DFT results

## YThTe4I (Amm2)
r2SCAN+rVV10 results
conventional cell volume: 483.8 Å³
number of atoms in the cell: 14